Computed values

Within derived from a search for surface states (r2SCAN), chalcopyrite magnesium silicon arsenide (remark: may differ on a face or cut of like energy) is found to have a share of the crystal's semilocal gap that the face keeps of 71 %.
Within derived from a search for surface states (r2SCAN), calcium metaniobate in P2₁/c is found to have a share of the crystal's semilocal gap that the face keeps of 87 %.